1. tetragonal ScRu₂Be₂ in P4/mbm, #127, ruthenium-99 Mössbauer spectra: r2SCAN δIS (Ru, rel. to Ru metal) -0.29 mm/s, Mössbauer quadrupole coupling of ruthenium -0.63 mm/s, principal component of the electric field gradient at the ruthenium site -8.08 ×10²¹ V/m², EFG asymmetry parameter η at the Ru site 0.55
2. tetragonal CaRuGe in P4/nmm, #129, ruthenium-99 Mössbauer spectra: r2SCAN δIS (Ru, rel. to Ru metal) -0.46 mm/s, Mössbauer quadrupole coupling of ruthenium 0.62 mm/s, principal component of the electric field gradient at the ruthenium site 8.05 ×10²¹ V/m², EFG asymmetry parameter η at the Ru site 0.00
3. tetragonal RuCuAl₂ in P4/mmm, #123, ruthenium-99 Mössbauer spectra: r2SCAN δIS (Ru, rel. to Ru metal) -0.39 mm/s, Mössbauer quadrupole coupling of ruthenium -0.35 mm/s, principal component of the electric field gradient at the ruthenium site -4.53 ×10²¹ V/m², EFG asymmetry parameter η at the Ru site 0.00
4. orthorhombic Mn₄Co₃Ru in Pmmm, #47, ruthenium-99 Mössbauer spectra: r2SCAN δIS (Ru, rel. to Ru metal) 0.08 mm/s, Mössbauer quadrupole coupling of ruthenium 0.27 mm/s, principal component of the electric field gradient at the ruthenium site 3.51 ×10²¹ V/m², EFG asymmetry parameter η at the Ru site 0.47
5. tetragonal MgTa₃Ru₄ in I4/mmm, #139, ruthenium-99 Mössbauer spectra: r2SCAN δIS (Ru, rel. to Ru metal) -0.10 mm/s, Mössbauer quadrupole coupling of ruthenium 0.02 mm/s, principal component of the electric field gradient at the ruthenium site 0.21 ×10²¹ V/m², EFG asymmetry parameter η at the Ru site 0.94
6. ScRuAl in Pnma, 99Ru Mössbauer spectrum: r2SCAN δIS (Ru, rel. to Ru metal) 0.04 mm/s, Mössbauer quadrupole coupling of ruthenium -0.49 mm/s, principal component of the electric field gradient at the ruthenium site -6.29 ×10²¹ V/m², EFG asymmetry parameter η at the Ru site 0.29
7. monoclinic NiRu₂Ir₂ in C2/c, #15, ruthenium-99 Mössbauer spectra: r2SCAN δIS (Ru, rel. to Ru metal) -0.08 mm/s, Mössbauer quadrupole coupling of ruthenium -0.15 mm/s, principal component of the electric field gradient at the ruthenium site -1.90 ×10²¹ V/m², EFG asymmetry parameter η at the Ru site 0.21
8. tetragonal Y₂RuPt₃Ge₄ in P-4m2, #115, ruthenium-99 Mössbauer spectra: r2SCAN δIS (Ru, rel. to Ru metal) -0.52 mm/s, Mössbauer quadrupole coupling of ruthenium -0.19 mm/s, principal component of the electric field gradient at the ruthenium site -2.44 ×10²¹ V/m², EFG asymmetry parameter η at the Ru site 0.00
9. cubic ZrVRu₂ in Fm-3m, #225, ruthenium-99 Mössbauer spectra: r2SCAN δIS (Ru, rel. to Ru metal) -0.04 mm/s, Mössbauer quadrupole coupling of ruthenium -0.17 mm/s, principal component of the electric field gradient at the ruthenium site -2.22 ×10²¹ V/m², EFG asymmetry parameter η at the Ru site 0.14
10. monoclinic Sr₂EuRuO₆ in P2₁/c, #14, ruthenium-99 Mössbauer spectra: r2SCAN δIS (Ru, rel. to Ru metal) 0.07 mm/s, Mössbauer quadrupole coupling of ruthenium -0.08 mm/s, principal component of the electric field gradient at the ruthenium site -1.06 ×10²¹ V/m², EFG asymmetry parameter η at the Ru site 0.32
11. triclinic C₂₆H₃₄Br₄Ru₂ in P-1, #2, ruthenium-99 Mössbauer spectra: r2SCAN+rVV10 δIS (Ru, rel. to Ru metal) -0.68 mm/s, Mössbauer quadrupole coupling of ruthenium 0.66 mm/s, principal component of the electric field gradient at the ruthenium site 8.49 ×10²¹ V/m², EFG asymmetry parameter η at the Ru site 0.64
12. tetragonal ZrRuAl₅ in P4/mmm, #123, ruthenium-99 Mössbauer spectra: r2SCAN δIS (Ru, rel. to Ru metal) -0.20 mm/s, Mössbauer quadrupole coupling of ruthenium 0.00 mm/s, principal component of the electric field gradient at the ruthenium site 0.064 ×10²¹ V/m², EFG asymmetry parameter η at the Ru site 0.00
13. cubic ZrTaRu₂ in Fm-3m, #225, ruthenium-99 Mössbauer spectra: r2SCAN δIS (Ru, rel. to Ru metal) -0.05 mm/s, Mössbauer quadrupole coupling of ruthenium 0.00 mm/s
14. V2RuIr in Amm2, 99Ru Mössbauer spectrum: r2SCAN δIS (Ru, rel. to Ru metal) 0.02 mm/s, Mössbauer quadrupole coupling of ruthenium -0.17 mm/s, principal component of the electric field gradient at the ruthenium site -2.22 ×10²¹ V/m², EFG asymmetry parameter η at the Ru site 0.59
15. hexagonal NbRuB in P-62m, #189, ruthenium-99 Mössbauer spectra: r2SCAN δIS (Ru, rel. to Ru metal) -0.04 mm/s, Mössbauer quadrupole coupling of ruthenium 0.52 mm/s, principal component of the electric field gradient at the ruthenium site 6.68 ×10²¹ V/m², EFG asymmetry parameter η at the Ru site 0.55
16. triclinic Ni₂Ru₂Rh₇ in P-1, #2, ruthenium-99 Mössbauer spectra: r2SCAN δIS (Ru, rel. to Ru metal) -0.01 mm/s, Mössbauer quadrupole coupling of ruthenium 0.10 mm/s, principal component of the electric field gradient at the ruthenium site 1.30 ×10²¹ V/m², EFG asymmetry parameter η at the Ru site 0.65
17. tetragonal YRuIn₅ in P4/mmm, #123, ruthenium-99 Mössbauer spectra: r2SCAN δIS (Ru, rel. to Ru metal) -0.60 mm/s, Mössbauer quadrupole coupling of ruthenium 0.09 mm/s, principal component of the electric field gradient at the ruthenium site 1.15 ×10²¹ V/m², EFG asymmetry parameter η at the Ru site 0.00